Calculated properties

At the HSE06 level, the complex formed by In on the Zn site and Li on the Zn site in zinc-blende SeZn in F-43m (remark: shallow levels aren't counted) shows an only stable charge of 0 e.